[rev-vdW-DF2] TiSn2S5Se (Cm, No. 8): conventional cell volume (18 atoms) = 404.1 Å³
[PBE+U] V9FeO15F5 (Amm2): conventional cell volume (60 atoms) = 662.4 Å³